Calculated properties

[DFT (PBEsol)] thenardite (Na2SO4) (space group Fddd): unit cell volume (Z = 8) = 714.9 Å³
[r²SCAN+rVV10] InAl4Sb5 (space group Imm2, No. 44): volume of the conventional unit cell = 603.8 Å³, number of formula units Z = 2
[SevenNet-0 (machine-learned potential)] MgCd2ZnO4 (space group Pm, No. 6): conventional cell volume (8 atoms) = 115.5 Å³
[DFT (r2SCAN)] KLa2Pt3As3 (space group P3m1, No. 156): unit cell volume = 215.2 Å³, number of formula units Z = 1
[MACE-MPA-0 (machine-learned potential)] Ag2Cu3 (space group P4/mmm, No. 123): unit cell volume (10 atoms) = 144.7 Å³
[hybrid DFT (HSE06)] GaAl3N4 (space group Pm, No. 6): cell volume V = 84.96 Å³, number of formula units Z = 1, volume per atom = 10.62 Å³
[DFT (PBE)] Ti2RuMo (space group P4/mmm, No. 123): unit cell volume = 61.23 Å³, number of formula units Z = 1
[r²SCAN+rVV10] Ca2RuH6 (space group Fm-3m, No. 225): unit cell volume = 366.1 Å³, number of atoms in the cell = 36
[r²SCAN+U+rVV10] CrSnF7 (space group C222_1, No. 20): volume of the conventional unit cell = 420.8 Å³, number of atoms in the cell = 36
[r²SCAN+SOC] Zr2TiAg (space group P4_2/mmc, No. 131): unit cell volume (8 atoms) = 159.0 Å³
[DFT (r2SCAN)] SnPb2SiO8 (space group Cmmm, No. 65): unit-cell volume = 283.7 Å³, number of atoms in the cell = 24
[hybrid DFT (HSE06)] Zn2BeTe3 (space group Imm2, No. 44): unit cell volume (12 atoms) = 319.3 Å³, volume per atom = 26.61 Å³
[SevenNet-l3i5 (machine-learned potential)] M'-type LuTaO4: unit cell volume (12 atoms) = 151.2 Å³, volume per atom = 12.60 Å³
[rSCAN] RuIr (space group R-3m, No. 166): unit cell volume (hexagonal axes) = 83.09 Å³, number of atoms in the cell = 6
[rev-vdW-DF2] HfPtSe4 (space group P1, No. 1): cell volume = 566.6 Å³, number of formula units Z = 4
[BEEF-vdW] Pb2Sn2SSe3 (space group P4mm): unit cell volume = 236.0 Å³, number of formula units Z = 1, volume per atom = 29.50 Å³
[DFT (r2SCAN)] Mg2V2O7 (space group C2/m): unit cell volume = 264.9 Å³, number of formula units Z = 2, volume per atom = 12.04 Å³
[HSE06+D3] Sc3Al5O12 (space group Ia-3d, No. 230): cell volume = 1549 Å³, number of atoms in the cell = 160
[DFT (r2SCAN)] ordered MoI1.5Cl1.5 (space group Cc, No. 9): volume of the conventional unit cell (32 atoms) = 1023 Å³
[r²SCAN+U] Cs3NiO2(CO3) (space group P-1, No. 2): conventional cell volume = 438.0 Å³, number of atoms in the cell = 20
[DFT (r2SCAN)] Th2O2Se (space group P-3m1, No. 164): cell volume V = 386.8 Å³, number of atoms in the cell = 20
[DFT (PBEsol)] YAgTe2 (space group P-42_1m, No. 113): unit cell volume (8 atoms) = 225.4 Å³
[vdW-DF3-opt2] Ba2SrIn (space group P4mm, No. 99): cell volume = 183.9 Å³, number of formula units Z = 1
[DFT (r2SCAN)] Ti6SiAs2 (space group P-62m, No. 189): conventional cell volume = 142.9 Å³, number of atoms in the cell = 9
[DFT (r2SCAN)] Mg2PdGa3 (space group Cm, No. 8): conventional cell volume = 211.1 Å³, number of formula units Z = 2
[r²SCAN+rVV10] SrTl2S2 (space group R-3m, No. 166): unit cell volume (hexagonal axes) = 435.2 Å³, number of formula units Z = 3
[DFT (PBEsol)] Ga2AlSb3 (space group Cm): volume of the conventional unit cell = 691.7 Å³, number of formula units Z = 4
[r²SCAN+rVV10] SrN (space group C2/m, No. 12): volume of the unit cell (Z = 8) = 336.2 Å³
[DFT (r2SCAN)] Ba4ScPu3O12 (space group Im-3m, No. 229): volume of the unit cell (40 atoms) = 645.2 Å³
[BEEF-vdW] K2MgGeO4 (space group I-4, No. 82): unit cell volume = 261.5 Å³, number of formula units Z = 2
[RPBE] Pb4SnSe5 (space group I4/mmm, No. 139): conventional cell volume = 628.7 Å³, number of atoms in the cell = 20
[DFT (r2SCAN)] TaCoRuCu (space group Pmmm): volume of the unit cell = 53.08 Å³, number of formula units Z = 1